triclinic AgBa2Ca5O32W8 (No. 1) | r²SCAN+U+rVV10 | cell volume V 654.7 Å³ | number of formula units Z 1